Calculations on B3 beryllium sulfide with a thermal average over PBEsol's bands (fitted to HSE06's, with spin-orbit coupling) yield a m*_h,cond (HSE06 bands) of 0.748 mₑ.

With a thermal average over PBEsol's bands (fitted to HSE06's, with spin-orbit coupling), we obtain for AlSe (P63/mmc) a m*_h,cond (HSE06 bands) of 0.557 mₑ.